First-principles data

BaCaHfTiO6 (F-43m) by MACE-MPA-0+D3(BJ) (machine-learned potential) -> volume of the unit cell 525.6 Å³, number of atoms in the cell 40
Hf3Zr2TiSn2 (Fmmm) by r2SCAN+SOC -> unit cell volume 678.0 Å³, number of atoms in the cell 32, volume per atom 21.19 Å³
kesterite Cu$_{2}$S$_{4}$SiZn by HSE06+D3 -> cell volume V 281.1 Å³, number of formula units Z 2
CHfNZr (Pmma) by DFT (PBEsol) -> unit cell volume 96.15 Å³, number of formula units Z 2